Simulation summary

Compound, Symmetry, System, Theory, Remark, Magnetization M [μ_B/atom]
Hf3VTe8, R-3m, "2D slab, 2 layers", HSE06+D3(BJ), doubtful, 0.12